{"compound": "Sc5IrAu2", "space_group": "Pbam", "method": "DFT (r2SCAN)", "energy above hull [meV/atom]": 19, "cohesive energy [eV/atom]": 5.06, "states at Fermi level [per eV per atom]": 0.76, "unenhanced Sommerfeld coefficient [mJ/(mol K²)]": 14.24, "density [g/cm³]": 8.32, "formation energy with spin-orbit coupling [eV/atom]": -0.819}
{"compound": "Ti3ZnC", "space_group": "Pm-3m", "method": "DFT (r2SCAN)", "energy above hull [meV/atom]": 7, "cohesive energy [eV/atom]": 5.19, "states at Fermi level [per eV per atom]": 0.59, "unenhanced Sommerfeld coefficient [mJ/(mol K²)]": 7.00, "density [g/cm³]": 5.14}
{"compound": "Sr3In5", "space_group": "Cmcm", "method": "DFT (r2SCAN)", "energy above hull [meV/atom]": 3, "cohesive energy [eV/atom]": 2.78, "states at Fermi level [per eV per atom]": 0.28, "unenhanced Sommerfeld coefficient [mJ/(mol K²)]": 5.28, "density [g/cm³]": 5.54}
{"compound": "FeSnIrO6", "space_group": "P-31c", "method": "r2SCAN+U", "energy above hull [meV/atom]": 151, "states at Fermi level [per eV per atom]": 0.25, "unenhanced Sommerfeld coefficient [mJ/(mol K²)]": 5.31, "density [g/cm³]": 7.73, "formation energy with spin-orbit coupling [eV/atom]": -1.353}
{"compound": "HfAuZn4", "space_group": "P6/mmm", "method": "DFT (r2SCAN)", "energy above hull [meV/atom]": 28, "cohesive energy [eV/atom]": 2.85, "states at Fermi level [per eV per atom]": 0.35, "unenhanced Sommerfeld coefficient [mJ/(mol K²)]": 4.92, "density [g/cm³]": 11.19, "formation energy with spin-orbit coupling [eV/atom]": -0.247}
{"compound": "MnRhIr2", "space_group": "P4/mmm", "method": "DFT (r2SCAN)", "energy above hull [meV/atom]": 21, "cohesive energy [eV/atom]": 5.96, "states at Fermi level [per eV per atom]": 0.94, "unenhanced Sommerfeld coefficient [mJ/(mol K²)]": 8.88, "density [g/cm³]": 16.27, "formation energy with spin-orbit coupling [eV/atom]": -0.239}
{"compound": "NiCuSn", "space_group": "P42/mmc", "method": "DFT (r2SCAN)", "energy above hull [meV/atom]": 92, "cohesive energy [eV/atom]": 3.99, "states at Fermi level [per eV per atom]": 0.40, "unenhanced Sommerfeld coefficient [mJ/(mol K²)]": 2.85, "density [g/cm³]": 8.26, "formation energy with spin-orbit coupling [eV/atom]": -0.050}
{"compound": "Ba8PdO2", "space_group": "C2/m", "method": "r2SCAN+rVV10", "energy above hull [meV/atom]": 21, "cohesive energy [eV/atom]": 3.67, "states at Fermi level [per eV per atom]": 0.61, "unenhanced Sommerfeld coefficient [mJ/(mol K²)]": 15.7, "density [g/cm³]": 3.78}
{"compound": "Ca2FeO4", "space_group": "Pbam", "method": "r2SCAN+U", "energy above hull [meV/atom]": 34, "states at Fermi level [per eV per atom]": 0.03, "unenhanced Sommerfeld coefficient [mJ/(mol K²)]": 0.49, "density [g/cm³]": 3.97}
{"compound": "Ti2PdAs2", "space_group": "P63/mmc", "method": "DFT (r2SCAN)", "energy above hull [meV/atom]": 203, "cohesive energy [eV/atom]": 4.56, "states at Fermi level [per eV per atom]": 0.32, "unenhanced Sommerfeld coefficient [mJ/(mol K²)]": 3.80, "density [g/cm³]": 6.94}
{"compound": "Sc2Ru4Al3", "space_group": "P-3m1", "method": "DFT (r2SCAN)", "energy above hull [meV/atom]": 35, "cohesive energy [eV/atom]": 5.53, "states at Fermi level [per eV per atom]": 0.44, "unenhanced Sommerfeld coefficient [mJ/(mol K²)]": 9.27, "density [g/cm³]": 7.05}
{"compound": "Am4Ti4O9S4", "space_group": "Cm", "method": "DFT (r2SCAN)", "energy above hull [meV/atom]": 32, "cohesive energy [eV/atom]": 6.02, "states at Fermi level [per eV per atom]": 0.62, "unenhanced Sommerfeld coefficient [mJ/(mol K²)]": 30.9, "density [g/cm³]": 7.65, "formation energy with spin-orbit coupling [eV/atom]": -2.927}
{"compound": "Tl3Cu2CrF9", "space_group": "C2/m", "method": "r2SCAN+U", "energy above hull [meV/atom]": 31, "states at Fermi level [per eV per atom]": 0.08, "unenhanced Sommerfeld coefficient [mJ/(mol K²)]": 2.9, "density [g/cm³]": 7.32, "formation energy with spin-orbit coupling [eV/atom]": -2.120}
{"compound": "K2Tl2IrO6", "space_group": "C2/m", "method": "DFT (r2SCAN)", "energy above hull [meV/atom]": 0.0, "cohesive energy [eV/atom]": 3.87, "states at Fermi level [per eV per atom]": 0.25, "unenhanced Sommerfeld coefficient [mJ/(mol K²)]": 6.5, "density [g/cm³]": 7.22, "formation energy with spin-orbit coupling [eV/atom]": -1.130}
{"compound": "YPdZnGe2", "space_group": "I-4m2", "method": "DFT (r2SCAN)", "energy above hull [meV/atom]": 0.0, "cohesive energy [eV/atom]": 4.18, "states at Fermi level [per eV per atom]": 0.20, "unenhanced Sommerfeld coefficient [mJ/(mol K²)]": 2.30, "density [g/cm³]": 7.50}
{"compound": "Ba2Mg2Ag", "space_group": "C2/c", "method": "DFT (r2SCAN)", "energy above hull [meV/atom]": 63, "cohesive energy [eV/atom]": 2.17, "states at Fermi level [per eV per atom]": 0.87, "unenhanced Sommerfeld coefficient [mJ/(mol K²)]": 10.30, "density [g/cm³]": 4.05}